Calculated properties

We ran r²SCAN on tetragonal HfMoTi$_2$ in P4/mmm, No. 123 and found that its E$_{hull}$ is 71 meV atom⁻¹, its cohesive energy is 5.34 eV per atom, its density of states at the Fermi level is 1.53 per eV per atom, its bare electronic specific heat coefficient γ is 14.40 mJ/(mol K²), its ρ is 8.64 g/cm³ and its formation energy per atom including spin-orbit coupling is -0.006 eV per atom.
We ran r²SCAN on tetragonal Au$_5$Cu$_4$ in I4/mmm, No. 139 and found that its E$_{hull}$ is 21 meV atom⁻¹, its cohesive energy is 3.66 eV per atom, its density of states at the Fermi level is 0.28 per eV per atom, its bare electronic specific heat coefficient γ is 5.85 mJ/(mol K²), its ρ is 15.26 g/cm³ and its formation energy per atom including spin-orbit coupling is -0.044 eV per atom.